Computed values

crystal; space group; case; experimental value; method; remark; result
Ga24Ge5O45(CO3); P1; no spin; -; r²SCANh; -; ρ 5.62 g/cm3
amorphous Al63Ge20Si17 oxide; -; -; -; r²SCAN+rVV10; a learned potential made the glass; "mass density 3.301 g/cm3; Young's modulus E 118.660 GPa; avg. CN of cations 4.425; bond length (mean) 1.778 Å; formation energy -2.824 eV atom⁻¹"
AgFe₄F₁₄; P-1, no. 2; -; -; r²SCAN+U; -; "ρ 3.88 g/cm3; ΔE vs. competing phases 23 meV/atom"
amorphous Fe₀.₇₄Zr₀.₀₃Cu₀.₀₁Si₀.₁₃B₀.₀₉; -; -; -; r2SCAN; a learned potential made the glass; mass density 7.05 g/cm3
CsLiYTe₃; Cmcm, no. 63; -; -; optB86b-vdW; -; "ρ 4.88 g/cm3; ΔE vs. competing phases 101 meV/atom; Fermi-level density of states 0.81 per eV per atom"
amorphous aluminum silicon oxynitride (Si/(Al+Si) = 0.49, N/(N+O) = 0.22); -; -; -; r²SCAN+rVV10; a learned potential made the glass; mass density 2.88 g/cm3
NbVF₆; P-1, no. 2; -; -; r²SCAN+U; -; "ρ 3.70 g/cm3; ΔE vs. competing phases 5 meV/atom"
amorphous Al₀.₇₂Sr₀.₁₅B₀.₁₃O₁.₄₂₅; -; -; -; r²SCAN+rVV10; a learned potential made the glass; "mass density 3.153 g/cm3; Young's modulus E 100.574 GPa; avg. CN of cations 4.471; bond length (mean) 1.923 Å; formation energy -3.164 eV atom⁻¹"
amorphous In39Zn36Sn25 oxide; -; -; -; r²SCAN+rVV10; a learned potential made the glass; mass density 6.46 g/cm3
Ga₆SnTe₁₀; C2, no. 5; -; Ga6SnTe10 (rhombohedral, R32): density = 5.67 g/cm³ (X-ray diffraction); r²SCAN+rVV10; -; "ρ 5.58 g/cm3; ΔE vs. competing phases -5 meV/atom; cohesive energy 3.12 eV atom⁻¹"
Y₂CH; R-3m, no. 166; -; -; PBEsol; -; "ρ 5.06 g/cm3; ΔE vs. competing phases 0 meV/atom; Fermi-level density of states 0.65 per eV per atom"
RbSb2Se4; P-1; -; -; r²SCAN+rVV10; -; "ρ 5.12 g/cm3; ΔE vs. competing phases -15 meV/atom; cohesive energy 3.05 eV atom⁻¹"
Li₆PO₅F; F-43m, no. 216; -; -; HSE06; -; "ρ 2.139 g/cm3; ⟨dNN⟩ 1.832 Å; a 8.107 Å; average distance from the F site to its 12 nearest neighbors 2.869 Å"
Bi₂Ni₂S₅; P2₁/m, no. 11; -; -; r²SCAN+rVV10; -; "ρ 6.33 g/cm3; ΔE vs. competing phases 82 meV/atom; cohesive energy 3.76 eV atom⁻¹; Fermi-level density of states 0.06 per eV per atom"
Fe₄Rh₃Pd; P4/mmm, no. 123; -; -; r2SCAN; -; "ρ 9.79 g/cm3; ΔE vs. competing phases 45 meV/atom"
amorphous Fe₀.₇Nb₀.₀₆B₀.₂₄; -; -; -; r2SCAN; a learned potential made the glass; "mass density 7.357 g/cm3; formation energy -0.003 eV atom⁻¹"